First-principles data

Q: What does r²SCAN with HSE06 band edges give for Mg(Al) in anorthite (CaAl2Si2O8) (#2) (site 2i at 0.02 0.78 0.56) (remark: further charges may be stable)?
A: The unpaired electrons (charge 0) is 1 and the unpaired electrons (charge -1) is 0.00.